Calculated properties

According to r2SCAN meta-GGA, a dilute Pt impurity in Al9Ir2Ba [P6/mmm] (remark: it replaces Ir) has a dissolution energy at saturation of 0.08 eV and a solute misfit volume of 1.0 Å³ per solute atom.